Formula & Symmetry & Method & Remark & Result \\
\hline
cubic MgSn₃N₄ & Pm-3m, No. 221 & BLYP & - & cell volume V (8 atoms) 109.6 Å³; volume per atom 13.70 Å³ \\
cubic TiCoNiZn & F-43m, No. 216 & HSE06 & - & cell volume V 193.4 Å³; number of formula units Z 4 \\
orthorhombic BaVO₂S & Pmm2, No. 25 & MACE-MPA-0 (machine-learned potential) & doubtful: it relaxed to a cell whose proportions differ from the given one's by over 8% & volume of the conventional unit cell 92.08 Å³; number of formula units Z 1 \\
BiAs & R3m & LDA & - & conventional cell volume (hexagonal axes) 160.8 Å³; number of formula units Z 3; volume per atom 26.80 Å³ \\
Sc3Zr & P21/m & r²SCAN & - & cell volume (Z = 2) 195.7 Å³; volume per atom 24.46 Å³ \\
Ga2SbF & P-6m2 & rev-vdW-DF2 & - & unit cell volume (Z = 2) 199.6 Å³; volume per atom 24.95 Å³ \\
monoclinic KNaTiO₃ & C2/c, No. 15 & HSE06 & - & volume of the unit cell (Z = 4) 345.1 Å³ \\
orthorhombic Hg·NH₃ & Aem2, No. 39 & r²SCAN+rVV10 & - & unit cell volume (Z = 4) 228.2 Å³ \\
cubic PdGe & P2₁3, No. 198 & r²SCAN & - & unit-cell volume (Z = 4) 125.7 Å³ \\
rock-salt NbN & - & r²SCAN & - & volume of the unit cell 88.06 Å³; number of formula units Z 4 \\
tetragonal Pt₄Cu₂InGa & I4/mmm, No. 139 & PBEsol & - & volume of the conventional unit cell (16 atoms) 232.8 Å³; volume per atom 14.55 Å³ \\
rhombohedral NaGaO₂ & R-3m, No. 166 & r²SCAN & - & unit cell volume (hexagonal axes, 12 atoms) 123.2 Å³ \\